Simulation summary

hafnium aluminum carbide Hf$_2$Al$_3$C$_4$ in P6$_3$/mmc, (0001) surface plane by the study of adsorption in HSE06 (starting from r2SCAN's structures) -> adsorption energy of Cl by HSE06 -2.58 eV, adsorption energy of NH3 by HSE06 -1.40 eV, adsorption energy of Cl less that of NH3 by HSE06 -1.18 eV